[r2SCAN+rVV10] SrSnOSe (Pnma): bulk modulus B0 = 31 GPa